Task: estimate the PBEsol result for SnGeCO [P3m1].
Answer: cell volume 60.99 Å³, number of atoms in the cell 4 and volume per atom 15.25 Å³